Computed values

| Compound | Space group | Functional | Result |
|---|---|---|---|
| Er(ClO4)3·H2O | P-1 | r²SCAN shifted to the HSE06 gap | real part of the refractive index at 589 nm with the electric field 47° off the a axis 1.62; refractive index for 589 nm light polarised at an angle of 18° to the b-axis 1.63; real part of the refractive index at 589 nm with the electric field 46° off the a axis 1.64 |
| NaFe(SO4)2 | C2/m | r²SCAN+U shifted to the HSE06 gap | principal index of refraction at λ = 589 nm with vibration direction 9° from c 1.75; refractive index for 589 nm light polarised at an angle of 7° to the b-axis 1.76; real part of the refractive index at 589 nm with the electric field 12° off the a axis 1.77 |
| potassium tetraiodopalladate (K2PdI4) | I4/mmm | r²SCAN+rVV10 shifted to the HSE06 gap | no(589 nm) 2.33; n (E ∥ c, λ = 589 nm) 1.78 |
| C12H26Cl2N2O2 | P-1 | r²SCAN+rVV10 shifted to the HSE06 gap | principal index of refraction at λ = 589 nm with vibration direction 19° from c 1.63; real part of the refractive index at 589 nm with the electric field 29° off the a axis 1.63; refractive index for 589 nm light polarised at an angle of 9° to the b-axis 1.65 |
| LuMnPO | Pmc21 | r²SCAN shifted to the HSE06 gap | a-axis refractive index at 589 nm 2.84; refractive index nb at 589 nm 3.67; n (E ∥ c, λ = 589 nm) 4.41 |
| C5H6O4S3 | C2/c | r²SCAN+rVV10 shifted to the HSE06 gap | principal index of refraction at λ = 589 nm with vibration direction 31° from c 1.76; real part of the refractive index at 589 nm with the electric field 28° off the a axis 2.00; refractive index nb at 589 nm 2.13 |
| Gd4ReBr4 | P4/ncc | r²SCAN+rVV10 shifted to the HSE06 gap | no(589 nm) 3.36; n (E ∥ c, λ = 589 nm) 3.05 |
| Sr2PmPaS6 | P21/c | r²SCAN+rVV10 shifted to the HSE06 gap | real part of the refractive index at 589 nm with the electric field 7° off the a axis 2.49; refractive index n for 589 nm light polarised almost normal to the a–b plane 2.51; refractive index nb at 589 nm 2.52 |
| AgNpCl6 | C2/m | r²SCAN+rVV10 shifted to the HSE06 gap | real part of the refractive index at 589 nm with the electric field 33° off the a axis 1.95; principal index of refraction at λ = 589 nm with vibration direction 53° from c 2.15; refractive index nb at 589 nm 2.28 |
| SrO2 | C2/c | r²SCAN shifted to the HSE06 gap | refractive index n for 589 nm light polarised almost normal to the a–b plane 1.68; refractive index nb at 589 nm 1.70; real part of the refractive index at 589 nm with the electric field 8° off the a axis 1.84 |
| SrLaAgTeSe2 | Cmcm | r²SCAN+rVV10 shifted to the HSE06 gap | a-axis refractive index at 589 nm 2.89; refractive index nb at 589 nm 2.82; n (E ∥ c, λ = 589 nm) 2.85 |
| ZnNiOS | P63mc | r²SCAN shifted to the HSE06 gap | no(589 nm) 2.82; n (E ∥ c, λ = 589 nm) 2.69 |
| Cs2CaVBr6 | R-3m | r²SCAN+U+rVV10 shifted to the HSE06 gap | no(589 nm) 1.80; n (E ∥ c, λ = 589 nm) 1.82 |
| YZnNpO6 | P-31c | r²SCAN shifted to the HSE06 gap | no(589 nm) 2.30; n (E ∥ c, λ = 589 nm) 2.18 |
| Cu2WTe4 | P-42m | r²SCAN+rVV10 shifted to the HSE06 gap | no(589 nm) 4.71; n (E ∥ c, λ = 589 nm) 4.26 |
| C6H14Cl2CuN6O4 | P21/c | r²SCAN+rVV10 shifted to the HSE06 gap | principal index of refraction at λ = 589 nm with vibration direction 28° from c 1.60; refractive index nb at 589 nm 1.72; real part of the refractive index at 589 nm with the electric field 35° off the a axis 1.73 |
| C9H11NOS | P-1 | r²SCAN+rVV10 shifted to the HSE06 gap | refractive index for 589 nm light polarised at an angle of 23° to the b-axis 1.62; real part of the refractive index at 589 nm with the electric field 15° off the a axis 1.85; principal index of refraction at λ = 589 nm with vibration direction 40° from c 2.07 |
| K2SrFeO4 | I-4 | r²SCAN+U shifted to the HSE06 gap | no(589 nm) 1.99; n (E ∥ c, λ = 589 nm) 1.73 |
| MnMo2S4 | C2/m | r²SCAN shifted to the HSE06 gap | refractive index nb at 589 nm 3.13; real part of the refractive index at 589 nm with the electric field 5° off the a axis 3.64; refractive index n for 589 nm light polarised almost normal to the a–b plane 4.44 |
| CrNpF6 | R-3 | r²SCAN+U shifted to the HSE06 gap | no(589 nm) 1.82; n (E ∥ c, λ = 589 nm) 1.93 |
| Li7B18Cl | Amm2 | r²SCAN shifted to the HSE06 gap | a-axis refractive index at 589 nm 2.71; refractive index nb at 589 nm 2.68; n (E ∥ c, λ = 589 nm) 2.68 |
| Ba2NdAlO5 | P21 | r²SCAN shifted to the HSE06 gap | real part of the refractive index at 589 nm with the electric field 48° off the a axis 1.90; refractive index nb at 589 nm 1.91; principal index of refraction at λ = 589 nm with vibration direction 20° from c 1.95 |
| LiBaNpSe3 | Cmcm | r²SCAN+rVV10 shifted to the HSE06 gap | a-axis refractive index at 589 nm 2.77; refractive index nb at 589 nm 2.55; n (E ∥ c, λ = 589 nm) 2.67 |
| Mg2ZnMoO6 | R3 | r²SCAN shifted to the HSE06 gap | no(589 nm) 2.24; n (E ∥ c, λ = 589 nm) 2.05 |